We ran DFT-HSE06 on CaCu2GeS4 (I-42m, tetragonal) and found that its volume of the unit cell (Z = 2) is 332.9 Å³ and its volume per atom is 20.81 Å³.
When Cu4Be (P4/mmm, tetragonal) is calculated with DFT-r2SCAN, the volume of the unit cell is 107.2 Å³, the number of formula units Z is 2 and the volume per atom is 10.72 Å³.
When Cs2ScAgCl6 (P4/mmm, tetragonal) is calculated with PET-OMat-S (machine-learned potential), the volume of the unit cell is 307.2 Å³ and the number of atoms in the cell is 10.
When NaSrBP2O8 (Cc, monoclinic) is calculated with DFT-r2SCAN, the volume of the unit cell (52 atoms) is 673.9 Å³.